First-principles data

tetragonal BiCuSr (P4/nmm, #129) by r²SCAN => lowest optical phonon at the zone centre (negative if imaginary) -29.51 cm⁻¹